Computed values

At the r2SCAN meta-GGA level, Sr2AgAu4Al3 (#115) shows an ε″ (interband, 3 eV) of 4.4 and an ε″ (interband, 5 eV) of 5.2.
At the r2SCAN meta-GGA level, LaCu2In2 (#139) shows an ε″ (interband, 0.5 eV) of 39, an ε″ (interband, 0.75 eV) of 40, an ε″ (interband, 1 eV) of 31, an ε″ (interband, 1.25 eV) of 19, an ε″ (interband, 1.5 eV) of 13 and an ε″ (interband, 2 eV) of 14.
According to r2SCAN meta-GGA, Sr2Ir2In (#71) has an ε″ (interband, 0.5 eV) of 30, an ε″ (interband, 0.75 eV) of 19, an ε″ (interband, 1 eV) of 23, an ε″ (interband, 1.25 eV) of 18, an ε″ (interband, 1.5 eV) of 13 and an ε″ (interband, 2 eV) of 17.
At the r2SCAN meta-GGA level, ScNiCu2 (#119) shows an ε″ (interband, 3 eV) of 17 and an ε″ (interband, 5 eV) of 7.8.
According to r2SCAN meta-GGA, Sr2PtGe3 (#69) has an ε″ (interband, 3 eV) of 11 and an ε″ (interband, 5 eV) of 6.3.
At the r2SCAN meta-GGA level, Ag2Au2Al (Cmc21) shows an ε″ (interband, 3 eV) of 6.2 and an ε″ (interband, 5 eV) of 4.3.
At the r2SCAN meta-GGA level, GaCr4S8 (#216) shows an ε″ (interband, 0.5 eV) of 6.8, an ε″ (interband, 0.75 eV) of 6.3, an ε″ (interband, 1 eV) of 3.2, an ε″ (interband, 1.25 eV) of 1.9, an ε″ (interband, 1.5 eV) of 2.8 and an ε″ (interband, 2 eV) of 4.4.
According to r2SCAN meta-GGA, La4Pd2Ga5 (#10) has an ε″ (interband, 0.5 eV) of 85, an ε″ (interband, 0.75 eV) of 56, an ε″ (interband, 1 eV) of 42, an ε″ (interband, 1.25 eV) of 33, an ε″ (interband, 1.5 eV) of 25 and an ε″ (interband, 2 eV) of 17.
According to r2SCAN meta-GGA, Mg3In4Ga (#139) has an ε″ (interband, 3 eV) of 5.5 and an ε″ (interband, 5 eV) of 1.2.
According to r2SCAN meta-GGA, Sr2Au4Al3Ge (#115) has an ε″ (interband, 3 eV) of 4.9 and an ε″ (interband, 5 eV) of 5.5.
According to r2SCAN meta-GGA, MnPd2Cu (#225) has an ε″ (interband, 3 eV) of 13 and an ε″ (interband, 5 eV) of 6.3.
At the r2SCAN meta-GGA level, Sr3In4Ga2 (C2/m) shows an ε″ (interband, 3 eV) of 14 and an ε″ (interband, 5 eV) of 4.0.
According to r2SCAN meta-GGA, Rh3CuIn4 (#139) has an ε″ (interband, 0.5 eV) of 70, an ε″ (interband, 0.75 eV) of 32, an ε″ (interband, 1 eV) of 29, an ε″ (interband, 1.25 eV) of 18, an ε″ (interband, 1.5 eV) of 15 and an ε″ (interband, 2 eV) of 11.
At the r2SCAN meta-GGA level, Mg4GaSn3 (#25) shows an ε″ (interband, 0.5 eV) of 29, an ε″ (interband, 0.75 eV) of 18, an ε″ (interband, 1 eV) of 14, an ε″ (interband, 1.25 eV) of 18, an ε″ (interband, 1.5 eV) of 29 and an ε″ (interband, 2 eV) of 31.
At the r2SCAN meta-GGA level, HfZrBi (#129) shows an ε″ (interband, 0.5 eV) of 46, an ε″ (interband, 0.75 eV) of 29, an ε″ (interband, 1 eV) of 27, an ε″ (interband, 1.25 eV) of 20, an ε″ (interband, 1.5 eV) of 18 and an ε″ (interband, 2 eV) of 20.
According to r2SCAN meta-GGA, Sr2Ni3ZnAs4 (#115) has an ε″ (interband, 3 eV) of 9.2 and an ε″ (interband, 5 eV) of 8.2.